Simulation summary

## Li5GaPb (R3m)
r²SCAN results
unit cell volume (hexagonal axes, 21 atoms): 363.9 Å³

## Na5Hf2F13 (C2/m)
r²SCAN results
cell volume V (40 atoms): 520.4 Å³
volume per atom: 13.01 Å³